Computed values

LiGdOSe in P4/nmm by DFT (r2SCAN) → total magnetic moment 0.00 μB per formula unit
Mn6GeSi in Pm-3 by HISS (remark: doubtful: the result may owe much to the strain of another method's geometry; another spin order may be lower) → total magnetic moment 22.47 μB per formula unit
Mo3Fe2 in P4/mmm by DFT (r2SCAN) (remark: another spin order may be lower) → total magnetic moment 4.47 μB per formula unit
NdScCl3 in C2/m by r2SCAN+rVV10 (remark: 4f moments left out) → total magnetic moment 0.00 μB per formula unit
BaY2TiO6 in Pc by DFT (r2SCAN) → total magnetic moment 0.00 μB per formula unit
LiTaB4 in P6/mmm by DFT (r2SCAN) → total magnetic moment 0.00 μB per formula unit
Fe2Sb in P4/nmm by DFT (PBEsol) (remark: other calculations of this phase find no net moment) → total magnetic moment 4.79 μB per formula unit
RaMgCl4 in I41/a by r2SCAN+rVV10 → total magnetic moment 0.00 μB per formula unit